r²SCAN+rVV10 shifted to the HSE06 gap predicts that monoclinic LiSbAt4 [C2/m] has a refractive index at 589 nm (nearly perpendicular to the bc plane) of 3.58, a refractive index at 589 nm (at 9° from c) of 3.85 and a refractive index at 589 nm (along b) of 4.26.

r²SCAN predicts that rhombohedral Ca4Zn3Ga [R-3m] has an absorption of a small sphere in water (400 to 700 nm) of 28 μm²/μm³ and an absorption of a small sphere in water (700 to 1350 nm) of 7.8 μm²/μm³.

r²SCAN+U predicts that tetragonal Ba5Fe3F19 [I4/m] has a largest spin moment within a sphere of 4.07 μB, a mean spin splitting in the top 1 eV of filled states of 0.005 eV, a mean spin splitting in the bottom 1 eV of empty states of 0.00 eV and a best other order less best altermagnet of 0.0 meV per magnetic atom.

r²SCAN+rVV10 gives Fd-3m LaRu2(110) on F-43m ScAuSn(110) (remark: this method failed a lab check: work of separation) a work of separation of 2.86 J/m².

MS0 predicts that orthorhombic WMoCSi [Pmm2] has a volume of 13 Å³/atom.

EAM (force field) predicts that PtAu2 [C2/m] (-2.4% uniaxial strain along [100]) has a lowest optical phonon at the zone centre (negative if imaginary) of 65.72 cm⁻¹.

r²SCAN with HSE06 band edges predicts that an interstitial Na atom (Na_i) in monoclinic hafnium oxide [P21/c] (at the defect's most favorable μ limit) (remark: further charges may be stable) has a formation energy with Fermi level at valence band top (charge +1) of -1.74 eV.

r²SCAN+rVV10 gives hexagonal In2GeS5 [P63/mmc] a net moment of 0.0 μB/atom.

r²SCAN+rVV10 predicts that monoclinic Cs3CaCe2S6 [C2/m] has a net moment of 0.0 μB/atom.

r²SCAN+U predicts that monoclinic Rb2LaCeO4 [P2/m] has an energy of formation of -2.9 eV/atom.

r²SCAN+rVV10 predicts that orthorhombic Na2PtBr5 [Cmcm] has a mean Bader charge (Na) of 0.87 e, a mean Bader charge (Pt) of 0.54 e and a mean Bader charge (Br) of -0.46 e.

r²SCAN + spin-orbit coupling gives hole transport in rhombohedral lithium titanium phosphate [R-3c] a Seebeck coefficient at 300 K (doping 1e+18 per cm³) of 603 μV/K, a Seebeck coefficient at 300 K (doping 1e+19 per cm³) of 405 μV/K, a Seebeck coefficient at 300 K (doping 1e+20 per cm³) of 214 μV/K and a Seebeck coefficient at 300 K (doping 1e+21 per cm³) of 72 μV/K.

r²SCAN gives the (100) surface of Co2ZrAl [Fm-3m] (ending in half a plane of Co over ZrAl) a tensile surface stress averaged over directions of 2.7 N/m.

r²SCAN predicts that monoclinic copper zinc silicon sulfide [Pc] has a mean electron mass of 0.25 m_e.

r²SCAN+rVV10 predicts that orthorhombic NaU2O2Br6 [Immm] has a calculated layer band gap of 0.53 eV and a calculated layer band gap with spin-orbit coupling of 0.48 eV.

HSE06 predicts that Rh4Ni3PtGe4 [P-43m] (at 6 GPa) has a volume of 14 Å³/atom.

r²SCAN with HSE06 band edges predicts that antisite Zr on the Hf sublattice (ZrHf) in tetragonal ordered Hf0.25Zr0.75O2 [I-42m] has a transition level above valence band (+2/0) of 1.16 eV and a transition level below conduction band (+2/0) of 4.67 eV.

r²SCAN gives the (01-12) surface of CoF3 [R-3c] a surface energy of 0.5 J/m2.

r²SCAN predicts that trigonal NaTlS [P3m1] (remark: doubtful) has a mean electron mass of 0.25 m_e.

r²SCAN predicts that tetragonal Ba5Pd2Ag [I4/mcm] (remark: metallic, and in good metals electrons carry most of the heat) has a bulk over shear modulus of 2.61, a longitudinal sound speed of 2.40 km/s, a transverse sound speed of 1.21 km/s, a mean sound speed of 1.35 km/s, a Debye temperature of 120 K and a minimum lattice thermal conductivity of 0.24 W/(m K).

r²SCAN+U predicts that CrSb3(PO4)6 [R3] has a shear modulus of 51.4 GPa, a Young's modulus of 125 GPa, a Poisson ratio of 0.21, a density of 3.71 g/cm³, a hydrostatic bulk modulus of 72.3 GPa and a universal anisotropy index of 0.53.

r²SCAN gives orthorhombic Sr2Bi2O5 [Pnma] a mean on site force constant (Sr) of 111 N/m, a mean on site force constant (Bi) of 322 N/m and a mean on site force constant (O) of 148 N/m.

r²SCAN+rVV10 predicts that monoclinic Cs2MgCd2Se4 [C2/m] has a field gradient Vzz (Cs) of -5.34 ×10²¹ V/m², a field gradient's asymmetry (Cs) of 0.74, a quadrupole coupling size (Cs) of 0.442 MHz, a highest NQR line (Cs) of 0.089 MHz, a field gradient Vzz (Mg) of 2.68 ×10²¹ V/m² and a field gradient's asymmetry (Mg) of 0.18.

r²SCAN+rVV10 predicts that a film of Sn(100) on corundum-type In2O3(11−20) (remark: this method failed a lab check: a work of adhesion's change between two substrates) has a work of separation of 0.96 J/m², a work of adhesion (at most twice the metal's surface energy) of 0.96 J/m² and a contact angle of 52 degrees.

r²SCAN+rVV10 gives tetragonal Sn(110) on WC-type MoP(10-11) a work of separation of 2.62 J/m², a shortest distance across of 2.81 Å and a contact potential of 0.142 eV.

r²SCAN shifted to the HSE06 gap gives cubic Na10CaSn12 [I-43m] a refractive index at long wavelengths of 3.82, an electronic permittivity of 14.6, a refractive index at 589 nm of 4.85, an onset of direct absorption at 1 per μm of 1.05 eV, a calculated onset above band gap of 0.02 eV and an onset of direct absorption at 10 per μm of 1.34 eV.

r²SCAN+rVV10 predicts that triclinic C4H14N2O16Se6Zn2 [P-1] has a mean Bader basin volume (N) of 10.3 Å³, a mean Bader basin volume (H) of 4.2 Å³, a mean Bader basin volume (Zn) of 8.7 Å³, a mean Bader basin volume (C) of 8.2 Å³, a mean Bader basin volume (Se) of 15.2 Å³ and a mean Bader basin volume (O) of 14.8 Å³.

r²SCAN predicts that tetragonal MnAu14Al [P4/mmm] has a states at the Fermi level of 0.31 per eV per atom.

r²SCAN gives monoclinic Ba3Cu4Si4 [C2/m] an absorption of a small sphere in water (400 to 700 nm) of 23 μm²/μm³ and an absorption of a small sphere in water (700 to 1350 nm) of 7.2 μm²/μm³.

r²SCAN predicts that monoclinic CaBi2S2O2 [Cm] has a mean electronic relative permittivity of 5.849 and a long-wavelength refractive index (mean over directions) of 2.419.

r²SCAN+rVV10 predicts that tetragonal Y5Bi4As [I4/mmm] has a states at the Fermi level per eV per atom of its element (Y 4d) of 0.14, a states at the Fermi level per eV per atom of its element (Bi 6s) of 0.001, a states at the Fermi level per eV per atom of its element (Bi 6p) of 0.080, a states at the Fermi level per eV per atom of its element (As 4s) of 0.00 and a states at the Fermi level per eV per atom of its element (As 4p) of 0.042.

AK13 gives Cs2KRbCa4Sb4 [I4mm] (-1.5% uniaxial strain along [100]) a mean electronic relative permittivity of 4.788 and a long-wavelength refractive index (mean over directions) of 2.188.